With r²SCAN, we obtain for Sc3ZnAl2 in P4/mmm, tetragonal a unit cell volume of 113.8 Å³ and a number of atoms in the cell of 6.

With r²SCAN, we obtain for MgZn3S4 in Pmc21, orthorhombic a unit cell volume of 338.2 Å³, a number of formula units Z of 2 and a volume per atom of 21.14 Å³.

Calculations on Mn3Co5Pt2 in P3m1, trigonal with PBEsol (remark: doubtful) yield a unit cell volume of 114.2 Å³, a number of atoms in the cell of 10 and a volume per atom of 11.42 Å³.

Calculations on Ni2AgIn in P4/mmm with SCAN yield a unit cell volume of 56.61 Å³, a number of formula units Z of 1 and a volume per atom of 14.15 Å³.